Calculated properties

## Ti₃Ga₂N (space group P4₁32), Cᵢ defect
r²SCAN results
binding energy of one added C atom: -2.46 eV
volume that one added C atom takes up: 13.6 Å³
change of the cell's net moment with one C atom added: 0.00 μB

## Ti₃ZnN (space group Cmcm), Cᵢ defect
r²SCAN results
binding energy of one added C atom: -0.16 eV
volume that one added C atom takes up: 6.4 Å³
change of the cell's net moment with one C atom added: 0.00 μB